VSe₂ (R3m, #160)
functional: PBEsol+DMFT
electronic heat capacity coefficient γ: 11.679 mJ/(mol K²)

Ti₂MoS₄Se₂ (P6̄m2, #187)
functional: PBEsol+DMFT
electronic heat capacity coefficient γ: 3.897 mJ/(mol K²)

Mn₂AlB₂ MAB phase (Cmmm, #65)
functional: PBEsol+DMFT
electronic heat capacity coefficient γ: 20.065 mJ/(mol K²)

corundum-type V₂O₃
functional: PBEsol+DMFT
electronic heat capacity coefficient γ: 80.00 mJ/(mol K²)

Sc2NiAl (P4/mmm)
functional: PBEsol+DMFT
electronic heat capacity coefficient γ: 6.948 mJ/(mol K²)

La₄Pd₂Zn₂BC (I4/mmm, #139), under uniaxial strain of -2.4% in the [100] direction
functional: PBEsol+DMFT
electronic heat capacity coefficient γ: 14.45 mJ/(mol K²)

ZrHf₄Co (P4/mmm, #123), under uniaxial strain of +2.4% in the [001] direction
functional: PBEsol+DMFT
electronic heat capacity coefficient γ: 19.158 mJ/(mol K²)

TiS (P63/mmc), -2.4% uniaxial strain along [1-100]
functional: PBEsol+DMFT
electronic heat capacity coefficient γ: 3.238 mJ/(mol K²)

BaNi2Ga5 (Immm)
functional: PBEsol+DMFT
electronic heat capacity coefficient γ: 6.336 mJ/(mol K²)

Rh₄CuAl₃ (Pmmm, #47)
functional: PBEsol+DMFT
electronic heat capacity coefficient γ: 9.880 mJ/(mol K²)

TiCu₂Al₄ (R3̄m, #166), with the lattice vectors of TiPt₂Al₄
functional: PBEsol+DMFT
electronic heat capacity coefficient γ: 6.874 mJ/(mol K²)

Ni₂CuAuSe₈ (C2/m, #12)
functional: PBEsol+DMFT
electronic heat capacity coefficient γ: 16.18 mJ/(mol K²)

Ba₄Pd₂CuAuP₄ (Imm2, #44)
functional: PBEsol+DMFT
electronic heat capacity coefficient γ: 6.37 mJ/(mol K²)

A15 V₃Si (Pm3̄n, #223)
functional: PBEsol+DMFT
electronic heat capacity coefficient γ: 24.672 mJ/(mol K²)
observed: Sommerfeld coefficient = 56 mJ/(mol K²) (A15, unirradiated, derived from upper critical field slope, Hc2 slope and resistivity)

BaCaCuO₃ (C2/m, #12)
functional: PBEsol+DMFT
electronic heat capacity coefficient γ: 2.394 mJ/(mol K²)

Sc₃NiGa₂Al₃ (P6̄2m, #189)
functional: PBEsol+DMFT
electronic heat capacity coefficient γ: 6.768 mJ/(mol K²)

LaNi₂P₂ (I4/mmm, #139), with the lattice vectors of ZrNi₂P₂
functional: PBEsol+DMFT
electronic heat capacity coefficient γ: 3.620 mJ/(mol K²)

Co₃Al₂ (R3̄m, #166), under uniaxial strain of +0.8% in the [0001] direction
functional: PBEsol+DMFT
electronic heat capacity coefficient γ: 47.955 mJ/(mol K²)

NiPt3 (Pmmm)
functional: PBEsol+DMFT
electronic heat capacity coefficient γ: 22.420 mJ/(mol K²)

Ni3GeTe2, sheet, two layers, turned 180°, Te over Te
functional: PBEsol+DMFT
electronic heat capacity coefficient γ: 8.298 mJ/(mol K²)

IrRh₂Co₅ (I4/mmm, #139)
functional: PBEsol+DMFT
electronic heat capacity coefficient γ: 100.40 mJ/(mol K²)

CoIn₂SnBi (P3m1, #156)
functional: PBEsol+DMFT
electronic heat capacity coefficient γ: 8.685 mJ/(mol K²)

GdPdBi (P4₂/mmc, #131)
functional: PBEsol+DMFT
electronic heat capacity coefficient γ: 2.043 mJ/(mol K²)

CoPdSb₂ (P3̄m1, #164)
functional: PBEsol+DMFT
electronic heat capacity coefficient γ: 7.568 mJ/(mol K²)